First-principles data

CaRu3B2 [P6/mmm] was studied in DFT (r2SCAN), where its interband ε2 (3 eV) equals 9.7 and its interband ε2 (5 eV) equals 7.7.

BaCa$_3$Pd [I4mm] was studied in r2SCAN+rVV10, where its interband ε2 (0.5 eV) equals 65, its interband ε2 (0.75 eV) equals 47, its interband ε2 (1 eV) equals 28, its interband ε2 (1.25 eV) equals 20, its interband ε2 (1.5 eV) equals 13 and its interband ε2 (2 eV) equals 7.6.

NbBe12 [I4/mmm] was studied in DFT (r2SCAN), where its interband ε2 (0.5 eV) equals 32, its interband ε2 (0.75 eV) equals 24, its interband ε2 (1 eV) equals 27, its interband ε2 (1.25 eV) equals 28, its interband ε2 (1.5 eV) equals 23 and its interband ε2 (2 eV) equals 19.

Sc2Zn3Sn3 [Pmmm] was studied in DFT (r2SCAN), where its interband ε2 (3 eV) equals 13 and its interband ε2 (5 eV) equals 8.5.

Mg$_8$Au$_2$In [Imm2] was studied in DFT (r2SCAN), where its interband ε2 (3 eV) equals 7.5 and its interband ε2 (5 eV) equals 1.9.

HfCu2Zn [Fm-3m] was studied in DFT (r2SCAN), where its interband ε2 (0.5 eV) equals 15, its interband ε2 (0.75 eV) equals 29, its interband ε2 (1 eV) equals 32, its interband ε2 (1.25 eV) equals 26, its interband ε2 (1.5 eV) equals 22 and its interband ε2 (2 eV) equals 14.

ZrVGe [P4/nmm] was studied in DFT (r2SCAN), where its interband ε2 (3 eV) equals 13 and its interband ε2 (5 eV) equals 9.0.

SrZnIn$_4$ [Cmcm] was studied in DFT (r2SCAN), where its interband ε2 (3 eV) equals 11 and its interband ε2 (5 eV) equals 2.8.